Crystal; Symmetry; Functional; Bulk modulus [GPa]
K2Cu4S3; C2/m; r2SCAN meta-GGA; 47